orthorhombic YFeO3 (Pnma) / PBE0 (remark: the highest polar mode's) / ωTO(Γ): 556 cm⁻¹
orthorhombic antimony trisulfide / GGA-PBE (remark: the highest polar mode's) / ωTO(Γ): 330 cm⁻¹